CaLa2Te4 (space group I-42d) by HSE06 + SOC -> Seebeck coefficient S (undoped, DOS scattering, 900 K) -91 uV/K
GaZn₂Ir₄Hf (space group P4/mmm) by DFT (r2SCAN) -> asymmetry parameter of the electric field gradient at Hf 0.00, Vzz at the Ga nucleus 0.20 ×10²¹ V/m², asymmetry parameter of the electric field gradient at Ga 0.00
Cs₂Te (space group Fm3̄m) by G0W0 with spin-orbit coupling -> computed VBM–CBM gap 3.33 eV [expt.: Cs2Te (Pnma): band gap = 3.3 eV]
Al₂Ir₂NiFeZr₂(001) (space group P4̄m2), terminated by half a plane of NiIr, with ZrAl beneath by DFT (r2SCAN) -> direction-averaged surface stress (tensile positive) 2.7 N/m
V5Cr (space group P-3m1) by DFT (r2SCAN) -> bulk elastic modulus 116 GPa
Ca11(CN2)2N6 (space group P42/mnm) by DFT (r2SCAN) -> vibrational Helmholtz free energy at 50 K 67 meV per atom, vibrational Helmholtz free energy at 100 K 65 meV per atom, vibrational Helmholtz free energy at 200 K 55 meV per atom, vibrational Helmholtz free energy at 298 K 36 meV per atom, vibrational Helmholtz free energy at 600 K -58 meV per atom, vibrational Helmholtz free energy at 1000 K -237 meV per atom
Y3CoSn3 (space group C2/m) by DFT (r2SCAN) -> cell volume per atom 24.8 Å³ per atom
NaMo₂P₃O₁₂ (space group C2) by r2SCAN+U and HSE06 -> static relative permittivity 8.6
Ca₃Si₂N₂ (space group P2₁/m) by DFT (r2SCAN) -> L* (CIELAB colour) 61, a* value -2, yellowness (b*) -1, C*ab 2
ScAlO3 perovskite (space group Pnma) by DFT (r2SCAN) -> energy above the convex hull 15 meV per atom, crystal binding energy relative to isolated atoms 6.80 eV per atom, mass density 4.29 g/cm3 [expt.: density = 4.28 g/cm³ (perovskite)]
La14AlBi (space group P4/mmm) by DFT (r2SCAN) -> nearest-neighbour bond length d(La–Al) 3.55 Å, minimum La–La interatomic distance 3.56 Å, nearest-neighbour bond length d(La–Bi) 3.64 Å
ZrAg₂Te₃ (space group C2/m) by r2SCAN+rVV10 -> G 17.9 GPa, Young's modulus 46.9 GPa, lateral contraction ratio ν 0.31, mass density 6.87 g/cm3, B 39.5 GPa, universal anisotropy factor AU 0.96